r2SCAN+U predicts that FeInCrF6 (C2) has an electric field gradient (EFG) Vzz at chromium nuclei of 0.65 ×10²¹ V/m², a quadrupole asymmetry parameter for chromium of 0.34, a Cr NQCC (absolute value) of 2.35 MHz and a maximum chromium nuclear quadrupole resonance (NQR) frequency of 1.20 MHz.
DFT (r2SCAN) predicts that Mn2Fe(CN)6 (P-31m) has an in-plane (ab) electron effective mass of 3.3 m₀ and an electron effective mass along c of 6.3 m₀.